LiBaBr3 in Pm-3m by r²SCAN+rVV10 => total spin moment 0.00 μB/formula unit
bismuth cobaltate (BiCoO3) in R3m by r2SCAN (remark: another spin order may be lower) => total magnetic moment 2.29 μB/formula unit
Eu2STe in P4/mmm by LDA (remark: another spin order may be lower) => magnetic moment 13.94 μB/formula unit
manganic oxide (Mn2O3) in R-3 by r²SCAN+U => magnetic moment per formula unit 7.38 μB